LaNi2Ga (R-3m, rhombohedral); MACE-MPA-0 (machine-learned potential); Voigt–Reuss–Hill shear modulus: 34.15 GPa; Young's modulus E in the Hill approximation: 90.21 GPa; C11: 146.8 GPa; C12: 63.30 GPa; C13: 50.37 GPa; C33: 135.9 GPa
Ba3ZnNb2O9 (P-3m1, trigonal), Co(Zn) defect; r2SCAN with HSE06 band edges (remark: further charges may be stable); ZPL (e⁻ capture at q = +1): 2.38 eV; structural relaxation energy after a defect of charge +1 captures an electron: 0.86 eV; mean phonon energy ħω for electron capture at q = +1: 67 meV; lower limit on the Huang–Rhys factor for electron capture by a center of charge +1: 12.8; classical barrier for nonradiative electron capture in the +1 charge state: 0.66 eV; luminescence peak if a centre of charge +1 captures an electron radiatively: 1.51 eV
ScNi5 (F-43m, cubic); r²SCAN; Drude plasma frequency: 3.24 eV; rms band velocity at the Fermi level: 2.16 ×10⁵ m/s; product of electrical resistivity ρ and carrier mean free path λ: 12.9 ×10⁻¹⁶ Ω m²; degree of spin polarization of the current: 15 %
cubic K2SiF6 (Fm-3m, cubic), electron transport; r2SCAN + spin-orbit coupling; S (600 K, doping 1e+18 cm⁻³): -510 μV K⁻¹; S (600 K, doping 1e+19 cm⁻³): -314 μV K⁻¹; S (600 K, doping 1e+20 cm⁻³): -136 μV K⁻¹
HfTaN3 (R-3, rhombohedral); r2SCANh; net magnetic moment μ: 0.0 μB per atom
CuWO3F2 (P2_1/m, monoclinic); r²SCAN; principal EFG component Vzz at the Cu site: -15.0 ×10²¹ V/m²; ηQ(Cu): 0.12; Cu quadrupolar coupling constant CQ (absolute value): 80.0 MHz; highest ν_NQR(Cu): 40.1 MHz; principal EFG component Vzz at the W site: -16.2 ×10²¹ V/m²; ηQ(W): 0.76
KGe3As3 (Pnma, orthorhombic), 300 K; r2SCAN+rVV10; median phonon group velocity (heat-carrying modes, κ_max direction): 1.7 km s⁻¹; median phonon lifetime (heat-carrying modes, κ_max direction): 11 ps
P63/mmc SrIn2P2(0001) on P63mc MgTe(11-20); r2SCAN+rVV10; ideal work of separation (W_sep): 1.05 J m⁻²; minimum interfacial distance: 2.81 Å; interface dipole potential step ΔV: -0.0108 eV